W3Co2Al in P2/c, No. 13
functional: r2SCAN
computed band gap: 0.00 eV

ordered Al0.25Ga0.75As0.25Sb0.75 in P3m1, No. 156, (0001) biaxial strain, ε = +1%
functional: PBEsol
computed band gap: 0.00 eV

PdAuBi6 in R-3, No. 148
functional: HISS
computed band gap: 0.00 eV

RhSbO4 in Imma, No. 74
functional: r2SCAN
computed band gap: 1.85 eV

AgMgInSe3 in Cm, No. 8
functional: AK13
computed band gap: 1.40 eV

RbBa2Ni2F11 in I4/mmm, No. 139
functional: r2SCAN+U
computed band gap: 1.39 eV

RbAgHgBr5 in C2/c, No. 15
functional: r2SCAN+rVV10
computed band gap: 0.00 eV

Zr2PdCu in P4/mmm, No. 123
functional: PBEsol
computed band gap: 0.00 eV

AlHI in Immm, No. 71
functional: M05-2X
computed band gap: 3.07 eV

CaAl2C2 in P-3m1
functional: HSE06
computed band gap: 1.60 eV

PdHBr6 in C2/m, No. 12
functional: HSE06+D3(BJ)
computed band gap: 0.00 eV

FeTaTe2 in Cm, No. 8
functional: HSE06
computed band gap: 0.09 eV

CaNi5Si2 in Immm, No. 71
functional: r2SCAN
computed band gap: 0.00 eV

NaSrP in R-3m, No. 166
functional: HSE06
computed band gap: 1.55 eV

Pd2Ag3Au2 in C2/m
functional: r2SCAN
computed band gap: 0.00 eV

Ba4GeP in P4/mmm, No. 123, +3.6% [110]/[001] shear strain
functional: HSE06
computed band gap: 0.00 eV

Cu2Cd(SeO3)2Cl2 in C2/c, No. 15
functional: r2SCAN+U
computed band gap: 2.17 eV

cobalt(III) chloride in P-31m, No. 162, freestanding sheet, 4 layers thick
functional: HISS
computed band gap: 4.00 eV

TiMo2Se6 in P3m1, No. 156, (0001) biaxial strain, ε = -1%
functional: GFN1-xTB (tight binding)
remark: doubtful: it relaxed to a cell whose proportions differ from the given one's by over 8%
computed band gap: 0.00 eV

ordered TiSe2.5S0.5 in Pm, No. 6
functional: r2SCAN+rVV10
computed band gap: 0.16 eV

ordered YCuGe0.5Sn0.5 in P3m1, No. 156
functional: PBEsol
computed band gap: 0.00 eV

RaP2 in P21/c, No. 14
functional: r2SCAN+rVV10
computed band gap: 0.80 eV

Ag3AuHg4S4 in P-1
functional: GW (G0W0 from r2SCAN)
computed band gap: 1.51 eV

Pm(OH)3 in P63/m
functional: HSE06
remark: 4f levels left out
computed band gap: 5.43 eV